When the (301) surface of FePd8 [I4/mmm] is calculated with RPBE (remark: on (301), next to Pd), the barrier to splitting gaseous CH4 in RPBE is 1.169 eV, the transition-state energy for splitting CH4 in RPBE is 1.17 eV and the energy of CH4's fragments side by side in RPBE is 0.54 eV.